DFT results

Calculations on CaLaCoNbO6 (Pc) with Boltzmann equation in the hybrid HSE06 yield a share of the lattice thermal conductivity that is tunnelling between modes at 300 K by the Boltzmann equation in HSE06 of 19.69 % and a mean width of the phonons, as a share of their frequency, at 300 K by the Boltzmann equation in HSE06 of 3.24 %.

With Boltzmann equation in the hybrid HSE06, we obtain for NdB3O6 (C2/c) a share of the lattice thermal conductivity that is tunnelling between modes at 300 K by the Boltzmann equation in HSE06 of 8.69 %, a ratio of the best direction's lattice thermal conductivity to the worst's at 300 K by the Boltzmann equation in HSE06 of 3.18, a lattice thermal conductivity in its worst direction at 300 K by the Boltzmann equation in HSE06 of 2.77 W/(m K), a mean width of the phonons, as a share of their frequency, at 300 K by the Boltzmann equation in HSE06 of 1.82 % and a mean lattice thermal conductivity in HSE06 at 300 K of 4.89 W/(m K).